Computed values

DFT (r2SCAN) gives BaRhPuO$_{6}$ (P$\bar{3}$1c, no. 163) an in-plane (ab) electron effective mass of 4.6 m0.

DFT (r2SCAN) gives ZnInAlO$_{4}$ (P2/m, no. 10) a formation energy of -2.30 eV/atom.